Simulation summary

- Al1 Ga1 Li1 Mg4 Na1 Te8 [P-42m]: r²SCAN+rVV10 total spin moment per formula unit 0.00 μB
- Br3 I1 Pd2 [C2]: HSE06+D3 net moment 0.00 μB/formula unit
- Ca1 O10 P2 V2 [Fdd2]: r²SCAN+U (remark: the magnetic order is undecided) net magnetic moment 2.00 μB per formula unit
- rhombohedral gadolinium oxide fluoride: PBEsol (remark: other calculations of this phase find no net moment) total magnetic moment 7.00 μB per formula unit